DFT results

According to OFR2, Nb [Im-3m] has an isotropic shear modulus of 28.7 GPa, an isotropic Young's modulus of 81.8 GPa, an isotropic Poisson's ratio of 0.424, an elastic constant C11 of 250 GPa, an elastic constant C12 of 144 GPa and an elastic constant C13 of 144 GPa. Experimentally, it has a shear modulus of 37.7 GPa, a Young's modulus of 105 GPa (bcc), a Poisson's ratio of 0.38, a C11 of 246 GPa (single crystal, 298 K, adiabatic) and a C12 of 132 GPa (bcc).
At the r2SCAN level, germanium monoxide [P2₁2₁2₁] (remark: signs depend on the cell's orientation) shows a Pockels coefficient (r41) of -1.74 pm/V, a Pockels coefficient (r52) of -0.50 pm/V and a Pockels coefficient (r63) of 0.42 pm/V.